compound & symmetry & case & functional & coherence fraction κ$_{C}$/κ$_{L}$ at 300 K (MLIP, BTE) [%] & MLIP-BTE ratio of four-phonon to total scattering for heat-conducting modes at T = 300 K [%] & Λ$_{50}$ at 300 K (phonon BTE, MLIP) [nm] & lattice thermal conductivity along the a axis at 300 K from the Boltzmann transport equation with a machine learning interatomic potential [W/(m K)] & b-axis lattice thermal conductivity at 300 K (machine-learned interatomic potential, phonon BTE) [W/(m K)] & c-axis lattice thermal conductivity at 300 K from the Boltzmann transport equation with a machine-learned potential [W/(m K)] \\
\hline
BaNiO3 & P63/mmc & temperature: 300, grain: 50 & Boltzmann equation in PET-MAD, on a structure that the potential relaxed and DFT didn't & 1.00 & 11.0 & 29.4 & 3.50 & 3.50 & 46.64 \\
tetragonal CdGa$_{2}$GeAs$_{4}$ & I$\bar{4}$, tetragonal & temperature: 300 & Boltzmann equation in PET-MAD, on a structure that the potential relaxed and DFT didn't & 1.05 & 9.9 & 195.4 & 12.09 & 12.09 & 10.36 \\